PET-OMat-S (machine-learned potential) gives NiAs-type chromium monotelluride a unit cell volume (Z = 2) of 93.16 Å³. DFT (LDA) predicts that tetragonal CaO2Sr [P4/mmm] has a cell volume V (4 atoms) of 59.47 Å³ and a volume per atom of 14.87 Å³. MACE-MPA-0 (machine-learned potential) predicts that monoclinic Mo2N3Ti2 [C2/m] has a unit cell volume (Z = 2) of 150.1 Å³. r2SCAN+U gives triclinic F8Ni5O [P-1] a conventional cell volume of 311.4 Å³, a number of atoms in the cell of 28 and a volume per atom of 11.12 Å³.